Computed values

[r²SCAN] zinc-blende magnesium sulfide: high-frequency dielectric constant = 3.76, vibrational part of the static dielectric constant = 2.49, refractive index n = 1.94, birefringence magnitude = 0.000, R (below Eg) = 0.102, electronic polarizability volume = 5.19 Å³ per formula unit [observed: MgS (Fm-3m): refractive index 2.268 (at 589 nm, 298 K); MgS (rock-salt, Fm-3m): electronic permittivity 5.11]
[r²SCAN] Mn3NiIr4 in Pmmm: absolute value of the spin moment μS at the Mn site (SOC included) = 3.36 μB, absolute value of the spin moment μS at the Ni site (SOC included) = 0.54 μB, net spin magnetic moment including spin–orbit interaction = 3.70 μB per formula unit
[r2SCAN+U shifted to the HSE06 gap] monoclinic vanadium dioxide in #15: refractive index for 589 nm light polarised at an angle of 41° to the a-axis = 2.43, nb(589 nm) = 2.67, refractive index at 589 nm at 42° to the c axis = 2.72 [observed: VO2 (P21/c): refractive index 2.76 (at 3400 nm)]
[r²SCAN] tetragonal Al₃CoRu₂ in #129, neutral ruthenium on the aluminum site (RuAl) (8-fold site), relative to the pure elements, supercell of 24 atoms: formation energy E_f = 2.0 eV